Calculated properties

Crystal  Space group  Method  Result
B1 Ir6 Sc2  Fm3̄m  HSE06  conventional cell volume (36 atoms) 508.4 Å³; volume per atom 14.12 Å³
PbBi2O6  P42/mnm  r²SCAN  volume of the conventional unit cell 268.6 Å³; number of formula units Z 2